| crystal | space group | system | method | result |
|---|---|---|---|---|
| EuFe2As2 | I4/mmm, No. 139 | - | r2SCAN | R at λ = 450 nm 43 %; R at λ = 550 nm 45 %; R at λ = 633 nm 48 %; R at λ = 650 nm 47 % |
| BaAg4Te3(102) | P4/mmm, No. 123 | outermost layer Ag, subsurface AgTe | r²SCAN+rVV10 | surface energy γ 0.3 J m-2 |